Calculated properties

monoclinic In4B2P3As3 (Cm, no. 8) by DFT (LDA) => unit-cell volume 497.2 Å³, number of atoms in the cell 24
monoclinic KGeF2Cl (P2_1/m, no. 11) by optB88-vdW => unit-cell volume (10 atoms) 207.7 Å³
tetragonal LiYTe2 (P4/mmm, no. 123) by vdW-DF-cx => unit-cell volume (4 atoms) 111.4 Å³
SrZn2Cl5F (Cm) by r²SCAN+D4 => unit-cell volume (18 atoms) 480.8 Å³
monoclinic NaGaGe2O6 (C2/c, no. 15) by DFT (r2SCAN) => unit-cell volume (Z = 4) 456.0 Å³
Tl2MnZr2Te6 (C2/m) by r²SCAN+rVV10 => unit-cell volume (22 atoms) 716.1 Å³
rhombohedral Li2BC (R3m, no. 160) by r²SCAN+rVV10 => unit-cell volume (hexagonal axes) 119.3 Å³, number of atoms in the cell 12, volume per atom 9.940 Å³
tetragonal Rb3AuI2 (I4/mmm, no. 139) by hybrid DFT (HSE06) => unit-cell volume 600.0 Å³, number of atoms in the cell 12